formula & space group & functional & highest Γ-point phonon frequency without LO–TO splitting (HSE06) [1/cm] \\
\hline
Bi$_2$NiO$_6$ & P4$_2$/mnm, No. 136 & HSE06 & 702 \\